compound & symmetry & system & functional & result \\
\hline
Li2Cu4AlSi & P4/mmm & - & r2SCAN, harmonic & frequency of the lowest-lying optic mode at the Brillouin-zone centre (r²SCAN, imaginary taken as negative) 94 cm-1; highest Γ-point phonon frequency without LO-TO splitting (r2SCAN) 457 cm-1; DFT (r2SCAN) frequency of the lowest-lying period-doubling lattice mode (imaginary taken as negative) 74 cm-1; frequency of the most unstable phonon mode from r2SCAN (negative, or 0 if all modes are stable) 0 cm-1; upper limit of the r2SCAN phonon spectrum 460 cm-1; r²SCAN mean phonon frequency 242 cm-1 \\
K2TlBiCl6 & Fm-3m & - & r2SCAN+rVV10, harmonic & frequency of the lowest-lying optic mode at the Brillouin-zone centre (r²SCAN, imaginary taken as negative) -68 cm-1; highest Γ-point phonon frequency without LO-TO splitting (r2SCAN) 280 cm-1; DFT (r2SCAN) frequency of the lowest-lying period-doubling lattice mode (imaginary taken as negative) -67 cm-1; frequency of the most unstable phonon mode from r2SCAN (negative, or 0 if all modes are stable) -68 cm-1; upper limit of the r2SCAN phonon spectrum 280 cm-1 \\
LaPt2Si2 & P4/nmm & - & r2SCAN, harmonic & frequency of the lowest-lying optic mode at the Brillouin-zone centre (r²SCAN, imaginary taken as negative) 56 cm-1; highest Γ-point phonon frequency without LO-TO splitting (r2SCAN) 342 cm-1; DFT (r2SCAN) frequency of the lowest-lying period-doubling lattice mode (imaginary taken as negative) 26 cm-1; frequency of the most unstable phonon mode from r2SCAN (negative, or 0 if all modes are stable) 0 cm-1; upper limit of the r2SCAN phonon spectrum 351 cm-1; r²SCAN mean phonon frequency 175 cm-1 \\
Cs2KSb & F-43m & element: K & r2SCAN, harmonic & frequency of the lowest-lying optic mode at the Brillouin-zone centre (r²SCAN, imaginary taken as negative) 47 cm-1; highest Γ-point phonon frequency without LO-TO splitting (r2SCAN) 91 cm-1; DFT (r2SCAN) frequency of the lowest-lying period-doubling lattice mode (imaginary taken as negative) 8 cm-1; frequency of the most unstable phonon mode from r2SCAN (negative, or 0 if all modes are stable) 0 cm-1; upper limit of the r2SCAN phonon spectrum 106 cm-1; r²SCAN mean phonon frequency 61 cm-1 \\
FrBHBr3 & Pnma & - & r2SCAN+rVV10, harmonic & frequency of the lowest-lying optic mode at the Brillouin-zone centre (r²SCAN, imaginary taken as negative) 19 cm-1; highest Γ-point phonon frequency without LO-TO splitting (r2SCAN) 2683 cm-1; DFT (r2SCAN) frequency of the lowest-lying period-doubling lattice mode (imaginary taken as negative) 4 cm-1; frequency of the most unstable phonon mode from r2SCAN (negative, or 0 if all modes are stable) 0 cm-1; upper limit of the r2SCAN phonon spectrum 2684 cm-1; r²SCAN mean phonon frequency 391 cm-1 \\
Ba2PdRhN2 & Pmmm & - & r2SCAN, harmonic & frequency of the lowest-lying optic mode at the Brillouin-zone centre (r²SCAN, imaginary taken as negative) 70 cm-1; highest Γ-point phonon frequency without LO-TO splitting (r2SCAN) 737 cm-1; DFT (r2SCAN) frequency of the lowest-lying period-doubling lattice mode (imaginary taken as negative) 32 cm-1; frequency of the most unstable phonon mode from r2SCAN (negative, or 0 if all modes are stable) 0 cm-1; upper limit of the r2SCAN phonon spectrum 737 cm-1; r²SCAN mean phonon frequency 236 cm-1 \\
OsSbS & P21/c & element: Sb & r2SCAN, harmonic & frequency of the lowest-lying optic mode at the Brillouin-zone centre (r²SCAN, imaginary taken as negative) 110 cm-1; highest Γ-point phonon frequency without LO-TO splitting (r2SCAN) 430 cm-1; DFT (r2SCAN) frequency of the lowest-lying period-doubling lattice mode (imaginary taken as negative) 71 cm-1; frequency of the most unstable phonon mode from r2SCAN (negative, or 0 if all modes are stable) 0 cm-1; upper limit of the r2SCAN phonon spectrum 430 cm-1; r²SCAN mean phonon frequency 224 cm-1 \\
Cs6AuSbTe & Imm2 & - & r2SCAN+rVV10, harmonic & frequency of the lowest-lying optic mode at the Brillouin-zone centre (r²SCAN, imaginary taken as negative) 26 cm-1; highest Γ-point phonon frequency without LO-TO splitting (r2SCAN) 88 cm-1; DFT (r2SCAN) frequency of the lowest-lying period-doubling lattice mode (imaginary taken as negative) 13 cm-1; frequency of the most unstable phonon mode from r2SCAN (negative, or 0 if all modes are stable) 0 cm-1; upper limit of the r2SCAN phonon spectrum 99 cm-1; r²SCAN mean phonon frequency 51 cm-1 \\
Li2AgSb & F-43m & element: Sb & r2SCAN, harmonic & frequency of the lowest-lying optic mode at the Brillouin-zone centre (r²SCAN, imaginary taken as negative) 107 cm-1; highest Γ-point phonon frequency without LO-TO splitting (r2SCAN) 304 cm-1; DFT (r2SCAN) frequency of the lowest-lying period-doubling lattice mode (imaginary taken as negative) -18 cm-1; frequency of the most unstable phonon mode from r2SCAN (negative, or 0 if all modes are stable) -18 cm-1; upper limit of the r2SCAN phonon spectrum 360 cm-1 \\
Sr2AlSbO6 & I4/m & element: Sb & r2SCAN, harmonic & frequency of the lowest-lying optic mode at the Brillouin-zone centre (r²SCAN, imaginary taken as negative) 17 cm-1; highest Γ-point phonon frequency without LO-TO splitting (r2SCAN) 817 cm-1; DFT (r2SCAN) frequency of the lowest-lying period-doubling lattice mode (imaginary taken as negative) 74 cm-1; frequency of the most unstable phonon mode from r2SCAN (negative, or 0 if all modes are stable) 0 cm-1; upper limit of the r2SCAN phonon spectrum 817 cm-1; r²SCAN mean phonon frequency 348 cm-1 \\